DFT results

According to DFT (PBE), monoclinic NiPdSi2 (P2_1/m, no. 11) has a cell volume V of 109.5 Å³ and a number of atoms in the cell of 8.
According to r2SCAN meta-GGA, rhombohedral Cs4BaF6 (R-3c, no. 167) has a volume of the conventional unit cell (hexagonal axes) of 1711 Å³ and a number of atoms in the cell of 66.
At the DFT (PBEsol) level, tetragonal SrAg3Ga4 (P4/mmm, no. 123) shows a volume of the unit cell (Z = 1) of 164.0 Å³.
According to MS2, Pt6GeSi2 (P31m) (remark: doubtful) has a unit-cell volume of 131.4 Å³ and a number of formula units Z of 1.
According to DFT (PBEsol), HfNb3Ru2Zn2 (I4mm) has a volume of the unit cell of 256.1 Å³ and a number of formula units Z of 2.
At the HSE12+SOC level, HfIrCu (Cmcm) shows a unit cell volume of 193.7 Å³, a number of formula units Z of 4 and a volume per atom of 16.14 Å³.
At the optB86b-vdW level, CrB-type NbB shows a cell volume of 90.97 Å³ and a number of atoms in the cell of 8.
At the DFT (PBE) level, hexagonal Laves phase HfAl2 shows a conventional cell volume (12 atoms) of 208.5 Å³.